First-principles data

the Y-Ta-Pd compound Y3TaPd12 in P4/mmm was studied in the Boltzmann equation for a metal (on r²SCAN's electron-phonon coupling, with PBEsol's spin-orbit correction), where its r2SCAN electron mean free path at room temperature, including any spin-orbit correction equals 33.6 nm, its resistivity due to phonon scattering at room temperature, calculated with the r2SCAN functional and any correction for spin-orbit interaction equals 9.19 uOhm cm, its r2SCAN square-wire resistivity ρ (w = 8 nm, T = 300 K, any SOC correction included) equals 21.6 uOhm cm, its electron Drude lifetime τ_D at room temperature from r2SCAN, with spin–orbit correction if any equals 47.5 fs, its ratio of the resistivity along the least conductive direction to that along the most conductive equals 1.08 and its phonon contribution to the resistivity at room temperature along the best-conducting axis equals 8.95 uOhm cm.
strontium gold silicide (Sr3Au4Si4) in Immm was studied in the Boltzmann equation for a metal (on r²SCAN's electron-phonon coupling, with PBEsol's spin-orbit correction), where its r2SCAN electron mean free path at room temperature, including any spin-orbit correction equals 4.4 nm, its phonon-limited electrical resistivity at room temperature equals 46.43 uOhm cm, its r2SCAN square-wire resistivity ρ (w = 8 nm, T = 300 K, any SOC correction included) equals 48.7 uOhm cm, its electron Drude lifetime τ_D at room temperature from r2SCAN, with spin–orbit correction if any equals 7.5 fs, its ratio of worst-direction to best-direction resistivity in r2SCAN, after any SOC correction equals 1.88 and its phonon-limited resistivity at room temperature along the most conductive direction (r2SCAN, with any spin-orbit correction) equals 34.84 uOhm cm.
Within phonons alone in r²SCAN, at 300 K, C15 ScAl2 in Fd-3m is found to have a r2SCAN electron mean free path at room temperature, including any spin-orbit correction of 9.4 nm and a resistivity due to phonon scattering at room temperature, calculated with the r2SCAN functional and any correction for spin-orbit interaction of 16.14 uOhm cm.
Within the Boltzmann equation for a metal (on r²SCAN's electron-phonon coupling, with PBEsol's spin-orbit correction), Sc3Sb2Se in Immm is found to have a r2SCAN electron mean free path at room temperature, including any spin-orbit correction of 8.9 nm, a resistivity due to phonon scattering at room temperature, calculated with the r2SCAN functional and any correction for spin-orbit interaction of 24.59 uOhm cm, a r2SCAN square-wire resistivity ρ (w = 8 nm, T = 300 K, any SOC correction included) of 38.8 uOhm cm, an electron Drude lifetime τ_D at room temperature from r2SCAN, with spin–orbit correction if any of 14.5 fs, a ratio of the resistivity along the least conductive direction to that along the most conductive of 1.08 and a phonon contribution to the resistivity at room temperature along the best-conducting axis of 23.62 uOhm cm.